Computed values

NaCuS (sodium copper sulfide) (P4/nmm) by r2SCAN -> cell volume 99.06 Å³, number of formula units Z 2
ordered Hf₀.₅Zr₀.₅Cl₄ (P1̄) by SevenNet-0+D3(BJ) (machine-learned potential) -> unit-cell volume 534.9 Å³, number of atoms in the cell 20
BaAu2P4 (Fddd) by HISS -> unit cell volume (Z = 8) 1307 Å³, volume per atom 23.35 Å³
CdGa2Se2Te2 (C2) by r2SCAN -> unit-cell volume (Z = 2) 412.5 Å³